DFT results

crystal	space group	case	method	remark	result
Gd6PuO12	R-3, No. 148	-	DFT-r2SCAN	-	energy above the convex hull 0.0 meV/atom; atomization energy per atom 6.82 eV per atom; volumetric mass density 8.27 g/cm3; formation energy with SOC -3.605 eV per atom
Cu2In2Se3S	C2	-	r2SCAN + spin-orbit coupling	The undoped crystal's own electrons and holes change the coefficient by 10 μV/K or more up to 10¹⁸ per cm³ at 300 K, up to 10¹⁹ at 600 K and up to 10²⁰ at 900 K, and the second set's often at heavier doping and lower temperature too. Those values, of which some even have their sign reversed, hang on the gap, and on giving electrons and holes the same relaxation time. r2SCAN usually makes a gap too narrow. HSE06 gives these bands a gap of 0.85 eV	ratio of electrical conductivity to relaxation time at 300 K without doping 0.10 ×10¹⁸ per Ω m s; ratio of electrical conductivity to relaxation time at 600 K without doping 0.83 ×10¹⁸ per Ω m s; ratio of electrical conductivity to relaxation time at 900 K without doping 2.1 ×10¹⁸ per Ω m s
GaPSe4	P222, No. 16	-	r2SCAN+rVV10	-	me* along b 1.1 mₑ; electron effective mass along a 1.2 mₑ; electron effective mass me* along the c direction 2.7 mₑ
olivine-type cadmium orthogermanate	-	-	the Bethe-Salpeter equation (on r2SCAN's bands)	-	BSE binding energy of the lowest singlet exciton 0.249 eV; energy difference ΔE between the first non-dark singlet state and the lowest singlet state 249 meV
Ca6Pd5	Immm, No. 71	-	DFT-r2SCAN	-	CIELAB lightness 84; CIELAB a* (+ red, − green) -1; b* (CIELAB color) 15; CIELAB chroma C* 15
WMo2Se2Te4	P3m1	+1% biaxial strain in the (0001) plane	optB88-vdW	-	V/N 26.3 A^3/atom
In3AlO	Pm-3m	on the lattice of Sc3AlO	MACE-MPA-0 (machine-learned potential)	-	arithmetic mean of the Voigt and Reuss shear moduli 42.71 GPa; Hill Young's modulus EH 86.91 GPa; stiffness matrix element C11 126.0 GPa; stiffness matrix element C12 -17.99 GPa; stiffness matrix element C44 29.68 GPa; polycrystalline Poisson's ratio ν (Hill average) 0.017
RbAuC2	P4/mmm, No. 123	-4.5% uniaxial strain along [001], other dimensions held	DFT-PBEsol	-	lowest ω_opt(Γ) (< 0 if imaginary) 32.52 cm⁻¹; average high-frequency dielectric constant 4.779; n_avg (long-wavelength limit, mean over directions) 2.186